Compound	Space group	Method	Result
Ni3PdAl4	R3, No. 146	PBEsol	volume of the unit cell (hexagonal axes, Z = 3) 302.7 Å³; volume per atom 12.61 Å³
Rb2SeO2F4	I4/mmm, No. 139	SevenNet-0 (machine-learned potential)	cell volume 338.0 Å³; number of atoms in the cell 18
Sr2PtH4	I4/mmm	B3PW91	volume of the unit cell 208.4 Å³; number of formula units Z 2
Au7Pb	Fm-3m, No. 225	r²SCAN	cell volume (32 atoms) 600.3 Å³